First-principles data

compound; space group; system; functional; magnetic-ion PDOS normalized to the total DOS at the poorer DMFT gap edge (0 when the gap is absent or determined by a wide band) [%]
Al₅Rh₆Co₅; Pmma; double counting: fixed, kelvin: 600; PBEsol+DMFT at 600 K with a fixed double counting; 0.00
Ni₇Ca₃C₂; R3̄m; -; PBEsol+DMFT at 600 K with a fixed double counting; 0.00